[derived from G0W0@HSE06] Ba2 K2 O1 Te2 in No. 139: band gap increase from HSE06 to G0W0 = 1.08 eV
[derived from G0W0@HSE06] γ-In2Se3 in P61: band gap increase from HSE06 to G0W0 = 0.47 eV